Calculations on BiIn3Sb2Te9 (Cm) with r2SCAN+D3(BJ) yield a cell volume (30 atoms) of 974.8 Å³.
Calculations on WSi4ON6 (P-6m2) with r2SCAN+rVV10 yield a cell volume of 124.6 Å³ and a number of formula units Z of 1.
With MACE-MPA-0 (machine-learned potential), we obtain for Ta₂O₅ (tantalum oxide) (Cmmm, #65) a cell volume of 198.8 Å³ and a number of atoms in the cell of 14.
Calculations on Cs₃As₂ (cesium arsenide) (C2/c, #15) with r2SCAN+rVV10 yield a cell volume (20 atoms) of 803.6 Å³.
With HSE06, we obtain for La₅Al₃Ti₃O₁₈ (lanthanum aluminum titanium oxide) (P1̄, #2) a cell volume (58 atoms) of 672.2 Å³.
With LDA, we obtain for AsP3 (R-3m) a cell volume (hexagonal axes, 24 atoms) of 403.5 Å³.
With r2SCAN, we obtain for Li₄Ba₆Sr₆Ag₂Sc₆Hf₃O₂₄Te₆ (F222, #22) a cell volume of 3981 Å³ and a number of formula units Z of 4.
Calculations on Mg₂ScZn intermetallic (F4̄3m, #216) with PBEsol yield a cell volume (16 atoms) of 307.2 Å³.
Calculations on Nb₅Mn₅Si₆ (niobium manganese silicide) (P31m, #157) with PET-OMat-S (machine-learned potential) yield a cell volume of 231.8 Å³, a number of atoms in the cell of 16 and a volume per atom of 14.49 Å³.
With PBEsol, we obtain for Ba₂ZrTiO₆ (barium zirconium titanium oxide) (P4/mmm, #123) a cell volume of 136.5 Å³ and a number of formula units Z of 1.
With r2SCAN+U, we obtain for LiMg₂Fe₃O₄(BO₃)₂ (Pbam, #55) a cell volume (Z = 2) of 340.9 Å³.
With HSE06, we obtain for ZnS₂ (zinc sulfide) (Pa3̄, #205) a cell volume (12 atoms) of 212.0 Å³.
Calculations on C15 TaV₂ with r2SCAN+D3(BJ)-ATM yield a cell volume of 354.7 Å³ and a number of formula units Z of 8.
Calculations on Zr₃TeSe₂ (R32, #155) with r2SCAN yield a cell volume (hexagonal axes) of 388.3 Å³, a number of atoms in the cell of 18 and a volume per atom of 21.57 Å³.
With r2SCAN, we obtain for Ir3Cu2 (R-3m) a cell volume (hexagonal axes) of 200.2 Å³, a number of atoms in the cell of 15 and a volume per atom of 13.35 Å³.
Calculations on Mg₃In intermetallic (Fm3̄m, #225) with r2SCAN yield a cell volume (16 atoms) of 355.8 Å³.
With r2SCAN+rVV10, we obtain for C₁₂H₂₄N₂O₆S₂V (P1, #1) a cell volume (Z = 1) of 412.7 Å³ and a volume per atom of 8.780 Å³.
With LAK, we obtain for Ba₂IrPtO₆ (barium iridium platinum oxide) (Fm3̄m, #225) a cell volume of 557.7 Å³ and a number of atoms in the cell of 40.
Calculations on YInGaAlP₄ (Pm, #6) with r2SCAN yield a cell volume of 193.4 Å³, a number of atoms in the cell of 8 and a volume per atom of 24.18 Å³.
Calculations on Li₆Be₃Si₂Ge (Imm2, #44) with HSE06 yield a cell volume (Z = 2) of 282.8 Å³.
Calculations on TiV₂Tc₃ intermetallic (P3̄m1, #164) with r2SCAN yield a cell volume of 83.76 Å³ and a number of atoms in the cell of 6.
Calculations on InGaZnO4 (R3m) with PBE yield a cell volume (hexagonal axes, 21 atoms) of 255.8 Å³.
Calculations on Hf4AgN2S (P-6m2) with BLYP yield a cell volume (8 atoms) of 128.0 Å³.
With PET-OMat-S (machine-learned potential), we obtain for TiAgGa intermetallic (Amm2, #38) a cell volume of 100.4 Å³ and a number of atoms in the cell of 6.